Task: estimate the r2SCAN+D3(BJ) result for Ge3SSe3Te2 [P3m1].
Answer: volume of the unit cell 215.1 Å³ and number of atoms in the cell 9

Q: What does PET-OMat-S (machine-learned potential) give for fct FePt?
A: The volume of the unit cell is 27.97 Å³ and the number of formula units Z is 1.

Q: What does PBE+D3(BJ) give for NbPBr [P-6m2]?
A: The volume of the unit cell (Z = 2) is 116.0 Å³.

Q: What does HSE06 give for sinoite (Si<sub>2</sub>ON<sub>2</sub>)?
A: The volume of the unit cell is 237.8 Å³, the number of atoms in the cell is 20 and the volume per atom is 11.89 Å³.

Task: estimate the PBE result for cubic Mn<sub>4</sub>Al<sub>13</sub>P<sub>4</sub> [F-43m, no. 216].
Answer: volume of the unit cell (Z = 4) 1237 Å³

Q: What does r2SCAN+rVV10 give for triclinic Au<sub>2</sub>GeMoO<sub>6</sub> [P-1, no. 2]?
A: The volume of the unit cell (40 atoms) is 562.0 Å³ and the volume per atom is 14.05 Å³.

Q: What does LAK give for rock-salt ZnS [Fm-3m, no. 225]?
A: The volume of the unit cell is 134.3 Å³, the number of formula units Z is 4 and the volume per atom is 16.79 Å³.

Q: What does PBEsol give for CuPt-ordered InAlP<sub>2</sub> [R3m, no. 160]?
A: The volume of the unit cell (hexagonal axes, 12 atoms) is 273.7 Å³.

Task: estimate the r2SCAN result for triclinic Be<sub>8</sub>Hg<sub>2</sub>Po<sub>7</sub>Te<sub>3</sub> [P1, no. 1].
Answer: volume of the unit cell (Z = 1) 532.2 Å³

Q: What does r2SCAN+rVV10 give for rhombohedral NaIn<sub>5</sub>S<sub>8</sub> [R-3m, no. 166]?
A: The volume of the unit cell (hexagonal axes, Z = 3) is 959.3 Å³.

Task: estimate the r2SCAN result for orthorhombic Zn<sub>2</sub>MnO<sub>3</sub> [Cmc2<sub>1</sub>, no. 36].
Answer: volume of the unit cell (Z = 4) 293.8 Å³

Task: estimate the r2SCAN result for cubic In<sub>3</sub>GaO<sub>6</sub> [Ia-3, no. 206].
Answer: volume of the unit cell 980.8 Å³ and number of formula units Z 8

Task: estimate the r2SCAN+rVV10 result for rhombohedral Li<sub>4</sub>ThBi<sub>2</sub>Te [R-3m, no. 166].
Answer: volume of the unit cell (hexagonal axes) 628.8 Å³, number of formula units Z 3 and volume per atom 26.20 Å³

Task: estimate the HSE12s result for hexagonal Pb<sub>5</sub>GeSe<sub>6</sub> [P-62m, no. 189].
Answer: volume of the unit cell (Z = 1) 339.0 Å³

Task: estimate the r2SCAN result for rhombohedral Tl<sub>4</sub>Zr<sub>2</sub>Si<sub>3</sub>O<sub>12</sub> [R-3c, no. 167].
Answer: volume of the unit cell (hexagonal axes) 1841 Å³ and number of atoms in the cell 126

Task: estimate the PBE result for rock-salt LaSb [Fm-3m].
Answer: volume of the unit cell (Z = 4) 280.9 Å³

Task: estimate the PET-OMAD-S (machine-learned potential) result for K2Cu [P6/mmm].
Answer: volume of the unit cell 102.1 Å³ and number of atoms in the cell 3

Q: What does r2SCAN give for orthorhombic BiGaO<sub>3</sub> [Pcca, no. 54]?
A: The volume of the unit cell (Z = 4) is 278.4 Å³ and the volume per atom is 13.92 Å³.

Task: estimate the CHGNet 0.3.0+D3(BJ) (machine-learned potential) result for double perovskite Cs<sub>2</sub>InBiBr<sub>6</sub> [Fm-3m, no. 225].
Answer: volume of the unit cell 1647 Å³, number of formula units Z 4 and volume per atom 41.17 Å³

Q: What does r2SCAN+rVV10 give for monoclinic C<sub>4</sub>H<sub>4</sub>O<sub>4</sub>Br<sub>2</sub> [C2/c, no. 15]?
A: The volume of the unit cell is 677.6 Å³ and the number of atoms in the cell is 56.

Task: estimate the PET-OMat-S (machine-learned potential) result for Sn5Ge7 [C2].
Answer: volume of the unit cell 619.2 Å³ and number of formula units Z 2

Task: estimate the HSE06 result for tetragonal SrTaNO<sub>2</sub> [I4cm, no. 108].
Answer: volume of the unit cell 263.1 Å³, number of atoms in the cell 20 and volume per atom 13.15 Å³

Task: estimate the PBEsol result for CdMgNa₄Cl₈ [P2/m, no. 10].
Answer: volume of the unit cell 315.4 Å³ and number of formula units Z 1

Q: What does PBEsol give for orthorhombic Fe<sub>2</sub>Ga [Cmmm, no. 65]?
A: The volume of the unit cell (Z = 2) is 70.97 Å³.

Task: estimate the r2SCAN+D4 result for hexagonal TaSe<sub>2</sub> [P-62c, no. 190].
Answer: volume of the unit cell 987.8 Å³ and number of atoms in the cell 42

Q: What does N12 give for Hf2FeIr3 [Cmmm]?
A: The volume of the unit cell (12 atoms) is 183.5 Å³.

Task: estimate the MACE-MPA-0 (machine-learned potential) result for cubic BaCaHfZrO<sub>6</sub> [F-43m, no. 216].
Answer: volume of the unit cell 584.9 Å³ and number of formula units Z 4

Task: estimate the r2SCAN result for Ba2PbZrO6 [R32].
Answer: volume of the unit cell (hexagonal axes) 915.0 Å³ and number of atoms in the cell 60

Q: What does r2SCAN give for orthorhombic Li<sub>2</sub>ZnCl<sub>2</sub>Br<sub>2</sub> [Cmmm, no. 65]?
A: The volume of the unit cell (Z = 2) is 293.5 Å³.

Task: estimate the PBEsol result for cubic NbC.
Answer: volume of the unit cell (Z = 4) 87.70 Å³

Q: What does r2SCAN+rVV10 give for tetragonal BeSiAs<sub>2</sub> [P-4m2, no. 115]?
A: The volume of the unit cell (4 atoms) is 75.00 Å³.

Q: What does HISS give for trigonal LaPtSbO<sub>6</sub> [P312, no. 149]?
A: The volume of the unit cell is 123.0 Å³ and the number of atoms in the cell is 9.